Calculated properties

DFT (r2SCAN) predicts that NbRu2In in Fm-3m has a volume of the unit cell (16 atoms) of 255.6 Å³. DFT (r2SCAN) predicts that Sc3SeTe2 in C2/m has a volume of the unit cell of 287.6 Å³ and a number of atoms in the cell of 12. DFT (r2SCAN) predicts that La2Cu2Zn in C2/c has a volume of the unit cell (Z = 4) of 439.8 Å³. DFT-PBE gives elpasolite ScNaRb2F6 a volume of the unit cell (Z = 4) of 669.6 Å³ and a volume per atom of 16.74 Å³. DFT-PBE predicts that PbCO4 in P4/nbm has a volume of the unit cell (Z = 2) of 139.3 Å³ and a volume per atom of 11.61 Å³. r²SCAN+rVV10 predicts that BaLa2MnSe5 in I4/mcm has a volume of the unit cell of 984.6 Å³ and a number of atoms in the cell of 36. r²SCAN+U gives NiTeO4 in P2_1/c a volume of the unit cell (12 atoms) of 132.2 Å³. r²SCAN+SOC predicts that GaPtTi in P6_3/mmc has a volume of the unit cell (6 atoms) of 91.10 Å³. optB88-vdW predicts that PbIn2HgBr4 in C2/m has a volume of the unit cell of 549.1 Å³ and a number of formula units Z of 2. r²SCAN+U gives Ni2PbTl3F9 in P-3m1 a volume of the unit cell (Z = 1) of 239.6 Å³. DFT (r2SCAN) gives UCm2N4 in Pbam a volume of the unit cell (14 atoms) of 209.0 Å³ and a volume per atom of 14.93 Å³. hybrid DFT (HSE06) gives Zn3Pt2Mg in P6/mmm a volume of the unit cell of 98.40 Å³ and a number of atoms in the cell of 6. MACE-MPA-0 (machine-learned potential) predicts that Sn3Co2 in P6_3/mmc has a volume of the unit cell (Z = 2) of 188.3 Å³. AM05 predicts that BiGa2Sb in P-4m2 has a volume of the unit cell of 121.3 Å³, a number of formula units Z of 1 and a volume per atom of 30.33 Å³. DFT (r2SCAN) gives Al2BeSiO6 in P-1 a volume of the unit cell (20 atoms) of 171.2 Å³. DFT (r2SCAN) predicts that InLa2As in Cmcm has a volume of the unit cell of 508.0 Å³ and a number of atoms in the cell of 16. DFT (r2SCAN) predicts that AlMg4Sr in Pmma has a volume of the unit cell of 317.0 Å³ and a number of atoms in the cell of 12. DFT (r2SCAN) predicts that HfSrO2 in R3m (remark: doubtful) has a volume of the unit cell (hexagonal axes) of 222.6 Å³ and a number of formula units Z of 3. r²SCAN+U predicts that Co4Sr4O9 in P2/m has a volume of the unit cell of 243.9 Å³, a number of atoms in the cell of 17 and a volume per atom of 14.35 Å³. DFT-PBEsol predicts that PbAu5 in R32 has a volume of the unit cell (hexagonal axes, 18 atoms) of 333.6 Å³. DFT-PBEsol gives AlInCu2Pd2Ti2 in P-4m2 a volume of the unit cell of 117.8 Å³, a number of formula units Z of 1 and a volume per atom of 14.73 Å³. DFT (r2SCAN) predicts that Ni3O4 in Fd-3m has a volume of the unit cell (Z = 8) of 518.1 Å³ and a volume per atom of 9.252 Å³. r²SCAN+U predicts that InAuMn2Te2O12 in P-1 has a volume of the unit cell (Z = 1) of 225.9 Å³. hybrid DFT (HSE06) gives baddeleyite-type ScOF a volume of the unit cell (12 atoms) of 137.5 Å³.